First-principles data

tetragonal La₈Pb₅Ge (I4̄, #82)
functional: r2SCAN
average volume per atom: 34.1 Å3/atom

rhombohedral TeSe₂ (R3̄, #148)
functional: r2SCAN
average volume per atom: 29.6 Å3/atom

tetragonal scheelite BVO (I4₁/a, #88), interstitial hydrogen (Hᵢ)
functional: r²SCAN with HSE06 band edges
donor level (+/0) above Ev: 2.43 eV
donor level (+/0) below Ec: 0.86 eV

orthorhombic Y₃MgRhIr₂Zn₂ (Amm2, #38), 193Ir Mössbauer spectroscopy
functional: r2SCAN
iridium isomer shift referenced to metallic iridium: 2.17 mm/s

B1 barium sulphide
functional: r²SCAN+rVV10
vibrational contribution to the free energy at 50 K: 24 meV atom⁻¹
vibrational contribution to the free energy at 100 K: 19 meV atom⁻¹
vibrational contribution to the free energy at 200 K: -5 meV atom⁻¹
vibrational contribution to the free energy at 298 K: -40 meV atom⁻¹
vibrational contribution to the free energy at 600 K: -192 meV atom⁻¹
vibrational contribution to the free energy at 1000 K: -453 meV atom⁻¹

monoclinic PbTiO₃ (PTO) (C2/c, #15), fluorine replacing oxygen (F_O), Wyckoff position 8f (0.14, 0.22, 0.85)
functional: r²SCAN with HSE06 band edges
remark: further charges may be stable
PL FWHM (300 K, hole capture, initial charge 0): 0.61 eV

monoclinic Co₂Fe₃ (C2/m, #12), (001)-plane biaxial strain: +2.4%
functional: N12
electronic DOS in a window of about ±0.2 eV centered on the Fermi energy: 0.891 states/eV per atom
DOS spin polarization near EF: -64.88 %
largest atomic spin magnetic moment: 2.522 μB
ΔE vs. the undeformed cell: 13.12 meV atom⁻¹
direction-averaged in-plane stress σip (positive for tension): 8.415 GPa

monoclinic Bi₂InS₄F (C2/m, #12)
functional: r2SCAN
mean Bader charge on bismuth atoms: 1.48 e
mean Bader charge on indium atoms: 1.44 e
mean Bader charge on sulfur atoms: -0.89 e
mean Bader charge on fluorine atoms: -0.82 e